DFT results

Q: What does DFT-r2SCAN give for Sr$_{2}$LaCu$_{6}$ (space group P6/mmm)?
A: The hull distance is 44 meV atom⁻¹, the energy of cohesion is 3.50 eV atom⁻¹, the DOS(E$_{F}$) is 0.62 per eV per atom, the Sommerfeld constant without mass enhancement is 13.05 mJ/(mol K²) and the crystal density is 5.95 g cm⁻³.

Q: What does DFT-r2SCAN give for half-Heusler TiNiSn (space group F-43m)?
A: The molar heat capacity at constant volume at 50 K is 13.8 J/(mol K), the molar heat capacity at constant volume at 100 K is 40.2 J/(mol K), the molar heat capacity at constant volume at 200 K is 62.7 J/(mol K), the molar heat capacity at constant volume at 298 K is 69.0 J/(mol K), the molar heat capacity at constant volume at 600 K is 73.2 J/(mol K) and the molar heat capacity at constant volume at 1000 K is 74.4 J/(mol K).